DFT results

At the r2SCAN level, Ti3Ir2PdGaAl2 (Amm2) shows a shear modulus G of 86.8 GPa, a modulus of elasticity in tension of 225 GPa, a Poisson's ratio of 0.29, a density of 9.20 g/cm3, an incompressibility K of 181 GPa and a universal anisotropy index (5G_V/G_R + K_V/K_R − 6) of 0.09.
According to r²SCAN+rVV10, C5H8BrIN2OS (P-1, triclinic) has a shear modulus G of 6.0 GPa, a modulus of elasticity in tension of 15.6 GPa, a Poisson's ratio of 0.30, a density of 2.40 g/cm3, an incompressibility K of 11.4 GPa and a universal anisotropy index (5G_V/G_R + K_V/K_R − 6) of 5.1.
According to r²SCAN+rVV10, Sc2OsC2 (Pnma) has a shear modulus G of 96 GPa and a modulus of elasticity in tension of 239 GPa.
At the r²SCAN+rVV10 level, BiBO3 (P21/c, monoclinic) shows a shear modulus G of 35 GPa and a modulus of elasticity in tension of 90 GPa.
In the lab, VO3H2 (C2/c) shows a density of 3.24 g/cm³ (duttonite, calculated from X-ray cell). At the r²SCAN+U+rVV10 level, VO3H2 (C2/c, monoclinic) shows a shear modulus G of 49.0 GPa, a modulus of elasticity in tension of 122 GPa, a Poisson's ratio of 0.25, a density of 3.35 g/cm3, an incompressibility K of 77.1 GPa and a universal anisotropy index (5G_V/G_R + K_V/K_R − 6) of 1.1.
At the PBEsol level, ScLaGe (I4/mmm, tetragonal) shows a shear modulus G of 23.7 GPa and a modulus of elasticity in tension of 63 GPa.
At the r²SCAN+U level, K2BaFe6O11 (P4bm) shows a shear modulus G of 30 GPa and a modulus of elasticity in tension of 79 GPa.
At the r2SCAN level, Y11La4S22 (C2/m, monoclinic) shows a shear modulus G of 35.8 GPa, a modulus of elasticity in tension of 92.5 GPa, a Poisson's ratio of 0.29, a density of 4.13 g/cm3, an incompressibility K of 74.4 GPa and a universal anisotropy index (5G_V/G_R + K_V/K_R − 6) of 0.17.
At the r2SCAN level, In8W(PF6)7F6 (P-1) shows a shear modulus G of 3 GPa and a modulus of elasticity in tension of 9 GPa.
At the r2SCAN level, Y6Mg5Sb (Cmmm) shows a shear modulus G of 29.0 GPa, a modulus of elasticity in tension of 72.6 GPa, a Poisson's ratio of 0.25, a density of 3.97 g/cm3, an incompressibility K of 48.6 GPa and a universal anisotropy index (5G_V/G_R + K_V/K_R − 6) of 2.2.
At the r2SCAN level, NiGaV3Se8 (R3m) shows a shear modulus G of 33.7 GPa, a modulus of elasticity in tension of 85.1 GPa, a Poisson's ratio of 0.26, a density of 5.61 g/cm3, an incompressibility K of 59.2 GPa and a universal anisotropy index (5G_V/G_R + K_V/K_R − 6) of 0.35.
At the r²SCAN+U level, CrCuAsO6 (P42nm, tetragonal) shows a shear modulus G of 88.7 GPa, a modulus of elasticity in tension of 235 GPa, a Poisson's ratio of 0.33, a density of 5.64 g/cm3, an incompressibility K of 222 GPa and a universal anisotropy index (5G_V/G_R + K_V/K_R − 6) of 2.1.